{"compound": "NaAlSi₂S₆", "space_group": "Cc", "method": "r2SCAN", "magnetic moment per atom [μB per atom]": 0.0}
{"compound": "Bi₂SeS₂", "space_group": "P3̄m1", "method": "r2SCAN", "magnetic moment per atom [μB per atom]": 0.0}
{"compound": "BaHo₂NiO₅", "space_group": "Immm", "method": "PBE", "remark": "4f moments left out", "magnetic moment per atom [μB per atom]": 0.0}
{"compound": "SrHgSi", "space_group": "P6₃/mmc", "method": "r2SCAN", "magnetic moment per atom [μB per atom]": 0.0}
{"compound": "molybdenite (molybdenum disulphide)", "space_group": "P6₃/mmc", "method": "r2SCAN+rVV10", "magnetic moment per atom [μB per atom]": 0.0}
{"compound": "MgNiGe", "space_group": "Pnma", "method": "r2SCAN", "magnetic moment per atom [μB per atom]": 0.0}
{"compound": "PtI4", "space_group": "Cmmm", "method": "rev-vdW-DF2", "magnetic moment per atom [μB per atom]": 0.0}
{"compound": "BaZnGe₂Se₆", "space_group": "P1", "method": "HSEsol", "magnetic moment per atom [μB per atom]": 0.0}
{"compound": "TiFeAs", "space_group": "Pnma", "method": "r2SCAN+rVV10", "magnetic moment per atom [μB per atom]": 0.0}
{"compound": "La₂CrO₆", "space_group": "Ccce", "method": "r2SCAN", "magnetic moment per atom [μB per atom]": 0.0}
{"compound": "ScTiTaO₆", "space_group": "P2₁/c", "method": "r2SCAN", "magnetic moment per atom [μB per atom]": 0.0}
{"compound": "TiNbMo", "space_group": "I4mm", "method": "r2SCAN", "magnetic moment per atom [μB per atom]": 0.0}
{"compound": "SrLaH₆", "space_group": "R3̄m", "method": "r2SCAN", "magnetic moment per atom [μB per atom]": 0.0}
{"compound": "Li2Zn3O4", "space_group": "Pmm2", "method": "HSE06", "magnetic moment per atom [μB per atom]": 0.0}
{"compound": "RaSiCl₆", "space_group": "R3̄m", "method": "r2SCAN", "magnetic moment per atom [μB per atom]": 0.0}
{"compound": "MgIn2Se4", "space_group": "P21/m", "method": "r2SCAN", "magnetic moment per atom [μB per atom]": 0.0}